Within r2SCAN, ruthenium-99 Mössbauer spectra of trigonal Sr3MgRu2O9 (space group P-3m1) is found to have a ruthenium isomer shift referenced to metallic ruthenium of 0.09 mm/s, an eQV_zz(Ru) of -0.04 mm/s, an EFG tensor eigenvalue Vzz for Ru of -0.54 ×10²¹ V/m² and a ηQ(Ru) of 0.00.

Within r2SCAN, ruthenium-99 Mössbauer spectra of monoclinic La4RuIr2 (space group C2/m) is found to have a ruthenium isomer shift referenced to metallic ruthenium of -0.03 mm/s, an eQV_zz(Ru) of -0.61 mm/s, an EFG tensor eigenvalue Vzz for Ru of -7.91 ×10²¹ V/m² and a ηQ(Ru) of 0.69.